* Th<sub>2</sub>PaPt<sub>4</sub> (I-42d, No. 122): GGA-PBE net magnetic moment 0.00 μB/formula unit
* InCl (P2<sub>1</sub>3, No. 198): r2SCAN+rVV10 magnetic moment per formula unit 0.00 μB
* AgInAsO5 (I4/mmm): r2SCAN+rVV10 (remark: the magnetic order is undecided) total spin moment 0.98 μB per formula unit
* Ba<sub>2</sub>VO<sub>3</sub>F (Pmmn, No. 59): r2SCAN+U magnetic moment 0.00 μB per formula unit
* CsB<sub>3</sub>H<sub>8</sub> (Cmcm, No. 63): r2SCAN meta-GGA magnetic moment 0.00 μB per formula unit
* SrMnSi<sub>2</sub>O<sub>6</sub> (C2/c, No. 15): PBE+U magnetic moment per formula unit 0.00 μB
* TaTi<sub>4</sub>CN<sub>4</sub> (P3m1, No. 156): r2SCAN meta-GGA (remark: another spin order may be lower) total spin moment 1.87 μB per formula unit
* SrPdIn (Pnma, No. 62): r2SCAN meta-GGA total magnetic moment per formula unit 0.00 μB